r2SCAN+rVV10 gives orthorhombic BaS3Se (Pnma, orthorhombic) (at 300 kelvin) a median mean free path (MFP) of heat-conducting phonons of 18 nm, a median speed of heat-carrying phonons of 2.0 km s⁻¹ and a median τ of heat-carrying phonons of 8.0 ps. r2SCAN+U gives monoclinic Mg2Nb2NiO8 (C2/c, monoclinic) (at 600 kelvin) a median mean free path (MFP) of heat-conducting phonons of 13 nm, a median speed of heat-carrying phonons of 3.3 km s⁻¹ and a median τ of heat-carrying phonons of 3.8 ps. r2SCAN+U gives trigonal Cr2Ga4O9 (P-3c1, trigonal) (at 600 kelvin) a median mean free path (MFP) of heat-conducting phonons of 36 nm, a median speed of heat-carrying phonons of 4.1 km s⁻¹ and a median τ of heat-carrying phonons of 8.2 ps. r²SCAN gives cubic Co4CuGaSe8 (F-43m, cubic) (at 300 kelvin) a median mean free path (MFP) of heat-conducting phonons of 110 nm, a median speed of heat-carrying phonons of 2.6 km s⁻¹ and a median τ of heat-carrying phonons of 36 ps. r²SCAN gives La3CuSiS7 (P63) (at 600 K) a median mean free path (MFP) of heat-conducting phonons of 24 nm, a median speed of heat-carrying phonons of 2.5 km s⁻¹ and a median τ of heat-carrying phonons of 8.7 ps. r²SCAN gives orthorhombic MgP2 (Cmce, orthorhombic) (at 300 kelvin) a median mean free path (MFP) of heat-conducting phonons of 26 nm, a median speed of heat-carrying phonons of 3.8 km s⁻¹ and a median τ of heat-carrying phonons of 6.6 ps. r²SCAN predicts that MgBeO2 (Pna21) (at 600 K) has a median mean free path (MFP) of heat-conducting phonons of 20 nm, a median speed of heat-carrying phonons of 4.7 km s⁻¹ and a median τ of heat-carrying phonons of 4.0 ps. r2SCAN+rVV10 gives tetragonal CdMgSe4Zn2 (I-42m, tetragonal) (at 300 kelvin) a median mean free path (MFP) of heat-conducting phonons of 110 nm, a median speed of heat-carrying phonons of 2.0 km s⁻¹ and a median τ of heat-carrying phonons of 52 ps. r²SCAN gives orthorhombic B3LaMgO7 (Cmme, orthorhombic) (at 600 kelvin) a median mean free path (MFP) of heat-conducting phonons of 3.6 nm, a median speed of heat-carrying phonons of 3.4 km s⁻¹ and a median τ of heat-carrying phonons of 1.7 ps. r²SCAN predicts that CsCl-type InRh (at 600 kelvin) has a median mean free path (MFP) of heat-conducting phonons of 4.6 nm, a median speed of heat-carrying phonons of 2.0 km s⁻¹ and a median τ of heat-carrying phonons of 2.2 ps. r2SCAN+rVV10 predicts that Fe2SeS (P4mm) (at 600 K) has a median mean free path (MFP) of heat-conducting phonons of 16 nm, a median speed of heat-carrying phonons of 2.1 km s⁻¹ and a median τ of heat-carrying phonons of 6.7 ps. r²SCAN gives monoclinic LaO6RuSr2 (P21/c, monoclinic) (at 300 kelvin) a median mean free path (MFP) of heat-conducting phonons of 21 nm, a median speed of heat-carrying phonons of 2.7 km s⁻¹ and a median τ of heat-carrying phonons of 5.4 ps.